First-principles data

r²SCAN run on orthorhombic CaAgPO₄ (Cmcm, no. 63) finished: computed band gap = 2.5 eV
DD-r2SCANH run on Cd3In3P3Se2S (Cm), at 0.5 GPa finished: computed band gap = 1.7 eV